DFT results

Q: What does r2SCAN meta-GGA give for Mg2Ni2Al (Immm)?
A: The bulk modulus is 94 GPa.

Q: What does HSE06 hybrid DFT give for LaCuAs (P6_3/mmc)?
A: The bulk modulus is 89 GPa.

Task: estimate the DFT (PBEsol) result for Ta4N5 (I4/m).
Answer: bulk modulus 314 GPa

Q: What does r2SCAN meta-GGA give for La2PtCu3Ge4 (P-4m2)?
A: The bulk modulus is 108 GPa.

Q: What does r2SCAN meta-GGA give for Na4GaVN4 (P2_12_12)?
A: The bulk modulus is 73 GPa.

Task: estimate the r2SCAN+rVV10 result for TiSiTe (P4/nmm).
Answer: bulk modulus 55 GPa

Task: estimate the r2SCAN meta-GGA result for CoNiBe6 (Fm-3m).
Answer: bulk modulus 156 GPa

Q: What does DFT (PBEsol) give for BaMg2Au (R3m)?
A: The bulk modulus is 32 GPa.

Task: estimate the r2SCAN meta-GGA result for MnAuAl (P6_3/mmc).
Answer: bulk modulus 120 GPa

Task: estimate the revTPSS result for half-Heusler ErPdBi.
Answer: bulk modulus 91 GPa

Task: estimate the r2SCAN+U result for Cr2Si5O12 (P1).
Answer: bulk modulus 54 GPa

Q: What does r2SCAN meta-GGA give for Ti2CrGe (F-43m)?
A: The bulk modulus is 119 GPa.

Task: estimate the r2SCAN meta-GGA result for HfZrO4 (P212121).
Answer: bulk modulus 216 GPa

Task: estimate the r2SCAN meta-GGA result for NbAgAu2 (P4/mmm).
Answer: bulk modulus 149 GPa

Task: estimate the r2SCAN meta-GGA result for Mg4Al2Te7 (P21).
Answer: bulk modulus 29 GPa

Q: What does r2SCAN meta-GGA give for Ca4Cu3Zn2P5 (P63/mmc)?
A: The bulk modulus is 78 GPa.

Q: What does r2SCAN meta-GGA give for ScNiP (Pnma)?
A: The bulk modulus is 158 GPa.

Task: estimate the r2SCAN+rVV10 result for half-Heusler LiMnAs.
Answer: bulk modulus 56 GPa

Task: estimate the PET-OMAD-S (machine-learned potential) result for Sc5SiTe4 (I4/m).
Answer: bulk modulus 69 GPa

Q: What does r2SCAN meta-GGA give for Zr2Ru5AlB2 (P4/mbm)?
A: The bulk modulus is 241 GPa.

Q: What does DFT (PBEsol) give for Zn3InO4 (I-42m)?
A: The bulk modulus is 129 GPa.

Q: What does r2SCAN meta-GGA give for La2NiZn (P2_1/m)?
A: The bulk modulus is 37 GPa.

Task: estimate the r2SCAN+rVV10 result for Ca2LaAgF8 (I4/mmm).
Answer: bulk modulus 87 GPa

Q: What does PET-OMat-S (machine-learned potential) give for HfNbMo6 (P4/mmm)?
A: The bulk modulus is 216 GPa.

Q: What does MACE-MPA-0 (machine-learned potential) give for Pd3Ni5 (R-3m)?
A: The bulk modulus is 189 GPa.

Q: What does r2SCAN meta-GGA give for Rb4GeO4 (P21/c)?
A: The bulk modulus is 30 GPa.

Task: estimate the HSEsol result for MoIr2Cu (P4/mmm).
Answer: bulk modulus 296 GPa

Task: estimate the PET-OMat-S (machine-learned potential) result for FeRh7 (I4/mmm).
Answer: bulk modulus 199 GPa

Task: estimate the r2SCAN meta-GGA result for Li2Ni3O6 (C2/m).
Answer: bulk modulus 116 GPa

Task: estimate the r2SCAN+rVV10 result for Ba4SiP4 (P-43n).
Answer: bulk modulus 45 GPa

Task: estimate the r2SCAN meta-GGA result for Pd2PtAu8 (C2/m).
Answer: bulk modulus 169 GPa

Task: estimate the r2SCAN meta-GGA result for LaNiZnGe2 (P4/nmm).
Answer: bulk modulus 100 GPa